Computed values

crystal, symmetry, system, functional, remark, result
ScSeS, "P-1, No. 2", at 300 K, DFT-r2SCAN, -, "κL,a 3.0 W m⁻¹ K⁻¹; lattice thermal conductivity κl in the b direction 3.0 W m⁻¹ K⁻¹; lattice thermal conductivity κl in the c direction 2.5 W m⁻¹ K⁻¹"
Co(BrO4)2·6H2O, "P-3m1, No. 164", -, r2SCAN+rVV10, -, Co magnetic moment 2.62 μ_B
"largely disordered LuW/Al2O3 interface, with 7 O/nm² at the interface", -, -, DFT-r2SCAN, a learned potential made the glass; this method failed its lab check, effective metal work function 3.535 eV
Ga6P5As, "Pmm2, No. 25", -, DFT-PBEsol, -, softest optical mode frequency at q = 0 (negative if unstable) 65.99 cm⁻¹; isotropic average of the lattice thermal conductivity tensor at 300 K 44.77 W m⁻¹ K⁻¹; orientation-averaged phonon thermal conductivity at 300 K for isotopically pure material 46.57 W m⁻¹ K⁻¹
CuAuGa, P42/mmc, -, DFT-r2SCAN, -, real part of the dielectric function at 633 nm -11; imaginary dielectric function ε2(633 nm) 24
amorphous Al82La18 oxide, -, -, r2SCAN+rVV10, a learned potential made the glass, mass density ρm 3.96 g cm⁻³
antimony thiophosphate (SbPS4), "P21/m, No. 11", -, r2SCAN+rVV10, -, average net Bader charge per Sb atom 1.32 e; average net Bader charge per P atom 1.61 e; average net Bader charge per S atom -0.73 e
Ba5P4, Pnma, "(001) surface, ending in 2 Ba over 2 Ba and P, from the bulk band edges", DFT-HSE06, -, VBM depth below vacuum 2.15 eV